First-principles data

| formula | symmetry | theory | result |
|---|---|---|---|
| LaMgCu5 | Pnma | r²SCAN | V_zz(La) 4.17 ×10²¹ V/m²; η of the EFG at La 0.14; La NQCC (absolute value) 20.8 MHz; frequency of the uppermost La NQR line 4.44 MHz; V_zz(Mg) -0.28 ×10²¹ V/m²; η of the EFG at Mg 0.79 |
| tetragonal ScFeRh2 | P4/mmm | r²SCAN | V_zz(Sc) 0.27 ×10²¹ V/m²; η of the EFG at Sc 0.00; Sc NQCC (absolute value) 1.44 MHz; frequency of the uppermost Sc NQR line 0.308 MHz; V_zz(Fe) -1.61 ×10²¹ V/m²; η of the EFG at Fe 0.00 |
| monoclinic Sr2Sc3Bi4 | P2_1/c | r2SCAN+rVV10 | V_zz(Sr) -2.77 ×10²¹ V/m²; η of the EFG at Sr 0.50; Sr NQCC (absolute value) 20.5 MHz; frequency of the uppermost Sr NQR line 3.34 MHz |
| monoclinic C7H5Cl6OSb | P2_1/m | r2SCAN+rVV10 | V_zz(Sb) 12.4 ×10²¹ V/m²; η of the EFG at Sb 0.01; Sb NQCC (absolute value) 163 MHz; frequency of the uppermost Sb NQR line 49.0 MHz; V_zz(O) -12.2 ×10²¹ V/m²; η of the EFG at O 0.70 |
| tetragonal V3P | I-4 | r²SCAN | V_zz(P) 2.70 ×10²¹ V/m²; η of the EFG at P 0.49 |
| orthorhombic Sr2RhPtZn | Imm2 | r²SCAN | V_zz(Zn) 8.70 ×10²¹ V/m²; η of the EFG at Zn 0.73; Zn NQCC (absolute value) 25.7 MHz; frequency of the uppermost Zn NQR line 7.10 MHz |
| cubic Ca3Rh4P4 | I-43m | r²SCAN | V_zz(Ca) -6.23 ×10²¹ V/m²; η of the EFG at Ca 0.00; Ca NQCC (absolute value) 6.14 MHz; frequency of the uppermost Ca NQR line 1.32 MHz; V_zz(Rh) 1.03 ×10²¹ V/m²; η of the EFG at Rh 0.00 |
| monoclinic NaZn(CO3)(OH) | Pc | r²SCAN | V_zz(Na) 0.81 ×10²¹ V/m²; η of the EFG at Na 0.75; Na NQCC (absolute value) 2.03 MHz; frequency of the uppermost Na NQR line 1.10 MHz; V_zz(Zn) 5.53 ×10²¹ V/m²; η of the EFG at Zn 0.81 |
| monoclinic Pt3Ga5Si | C2/c | r²SCAN | V_zz(Si) 0.35 ×10²¹ V/m² |
| Y3ZnAl3Si2 | P-62m | r²SCAN | V_zz(Y) 3.48 ×10²¹ V/m²; η of the EFG at Y 0.20; V_zz(Zn) -1.90 ×10²¹ V/m²; η of the EFG at Zn 0.00; Zn NQCC (absolute value) 5.61 MHz; frequency of the uppermost Zn NQR line 1.68 MHz |
| CaLaCrTiO6 | Pc | r2SCAN+U | V_zz(Ca) -2.01 ×10²¹ V/m²; η of the EFG at Ca 0.38; Ca NQCC (absolute value) 1.98 MHz; frequency of the uppermost Ca NQR line 0.418 MHz; V_zz(La) -10.1 ×10²¹ V/m²; η of the EFG at La 0.59 |
| monoclinic NaMg3(HPO4)2(PO4) | C2/c | r²SCAN | V_zz(Na) 1.23 ×10²¹ V/m²; η of the EFG at Na 0.98; Na NQCC (absolute value) 3.09 MHz; frequency of the uppermost Na NQR line 1.78 MHz; V_zz(H) 1.49 ×10²¹ V/m²; η of the EFG at H 0.32 |
| LaSc2Fe | P4/mmm | r²SCAN | V_zz(La) -18.6 ×10²¹ V/m²; η of the EFG at La 0.00; La NQCC (absolute value) 92.6 MHz; frequency of the uppermost La NQR line 19.8 MHz; V_zz(Sc) 0.46 ×10²¹ V/m²; η of the EFG at Sc 0.00 |
| monoclinic CrZr2S4 | C2/m | r²SCAN | V_zz(Cr) -1.02 ×10²¹ V/m²; η of the EFG at Cr 0.76; Cr NQCC (absolute value) 3.69 MHz; frequency of the uppermost Cr NQR line 2.01 MHz; V_zz(Zr) -3.25 ×10²¹ V/m²; η of the EFG at Zr 0.13 |
| Ti3NbGa | P21/m | r²SCAN | V_zz(Nb) -4.49 ×10²¹ V/m²; η of the EFG at Nb 0.48; Nb NQCC (absolute value) 34.7 MHz; frequency of the uppermost Nb NQR line 5.68 MHz; V_zz(Ga) -2.18 ×10²¹ V/m²; η of the EFG at Ga 0.74 |
| triclinic Ti4V2Mo5 | P-1 | r²SCAN | V_zz(V) 1.45 ×10²¹ V/m²; η of the EFG at V 0.83; V NQCC (absolute value) 1.82 MHz; frequency of the uppermost V NQR line 0.362 MHz |
| tetragonal CaCo2Si2N | I4/mmm | r²SCAN | V_zz(Ca) 0.49 ×10²¹ V/m²; η of the EFG at Ca 0.00; Ca NQCC (absolute value) 0.487 MHz; frequency of the uppermost Ca NQR line 0.104 MHz; V_zz(Co) 0.92 ×10²¹ V/m²; η of the EFG at Co 0.00 |
| cubic Pd7Te | Fm-3m | r²SCAN | V_zz(Te) 0.00 ×10²¹ V/m² |
| monoclinic K3Cd2SbO6 | C2/m | r²SCAN | V_zz(Cd) 7.90 ×10²¹ V/m²; η of the EFG at Cd 0.12; V_zz(Sb) 2.06 ×10²¹ V/m²; η of the EFG at Sb 0.10; Sb NQCC (absolute value) 27.1 MHz; frequency of the uppermost Sb NQR line 8.10 MHz |
| monoclinic AgV4S8 | C2/m | r²SCAN | V_zz(Ag) -5.11 ×10²¹ V/m²; η of the EFG at Ag 0.90 |
| monoclinic Rb2Pu3Se6 | C2/m | r2SCAN+rVV10 | V_zz(Rb) -4.21 ×10²¹ V/m²; η of the EFG at Rb 0.00; Rb NQCC (absolute value) 13.6 MHz; frequency of the uppermost Rb NQR line 6.79 MHz |
| rhombohedral Y8C3OSe3 | R-3m | r²SCAN | V_zz(Se) -5.09 ×10²¹ V/m²; η of the EFG at Se 0.63 |
| tetragonal Sc4Ru3Cu | P4/mmm | r²SCAN | V_zz(Sc) -1.15 ×10²¹ V/m²; η of the EFG at Sc 0.81; Sc NQCC (absolute value) 6.11 MHz; frequency of the uppermost Sc NQR line 1.22 MHz; V_zz(Cu) 0.22 ×10²¹ V/m²; η of the EFG at Cu 0.00 |
| monoclinic K2HgSe2 | C2/m | r2SCAN+rVV10 | V_zz(K) 2.57 ×10²¹ V/m²; η of the EFG at K 0.29; K NQCC (absolute value) 3.75 MHz; frequency of the uppermost K NQR line 1.90 MHz; V_zz(Se) 35.6 ×10²¹ V/m²; η of the EFG at Se 0.05 |
| rhombohedral CaY | R-3m | r²SCAN | V_zz(Ca) -0.96 ×10²¹ V/m²; η of the EFG at Ca 0.00; Ca NQCC (absolute value) 0.949 MHz; frequency of the uppermost Ca NQR line 0.203 MHz; V_zz(Y) 2.02 ×10²¹ V/m²; η of the EFG at Y 0.00 |
| triclinic C18H12O6Si | P-1 | r2SCAN+rVV10 | V_zz(Si) -2.11 ×10²¹ V/m²; η of the EFG at Si 0.59 |
| monoclinic Sc8RuAg2 | C2/m | r²SCAN | V_zz(Ru) -8.99 ×10²¹ V/m²; η of the EFG at Ru 0.40; Ru NQCC (absolute value) 100 MHz; frequency of the uppermost Ru NQR line 29.1 MHz; V_zz(Ag) -8.23 ×10²¹ V/m²; η of the EFG at Ag 0.28 |
| orthorhombic Y5Sb4Te | Immm | r2SCAN+rVV10 | V_zz(Te) -2.94 ×10²¹ V/m²; η of the EFG at Te 0.58 |
| rhombohedral PaHTeSe | R3m | r2SCAN+rVV10 | V_zz(Pa) 15.8 ×10²¹ V/m²; η of the EFG at Pa 0.00; V_zz(H) -0.52 ×10²¹ V/m²; η of the EFG at H 0.00; H NQCC (absolute value) 0.036 MHz; frequency of the uppermost H NQR line 0.027 MHz |
| monoclinic CaCo3O(PO4)3 | P2_1/m | r2SCAN+U | V_zz(Ca) -1.88 ×10²¹ V/m²; η of the EFG at Ca 0.71; Ca NQCC (absolute value) 1.86 MHz; frequency of the uppermost Ca NQR line 0.377 MHz |
| Y2MgInN | P4/mmm | r²SCAN | V_zz(In) -2.99 ×10²¹ V/m²; η of the EFG at In 0.00; In NQCC (absolute value) 55.8 MHz; frequency of the uppermost In NQR line 9.30 MHz; V_zz(N) 2.81 ×10²¹ V/m²; η of the EFG at N 0.00 |
| orthorhombic V2FeSi | Ama2 | r²SCAN | V_zz(Fe) 0.40 ×10²¹ V/m²; η of the EFG at Fe 0.26; V_zz(Si) 1.08 ×10²¹ V/m²; η of the EFG at Si 0.85 |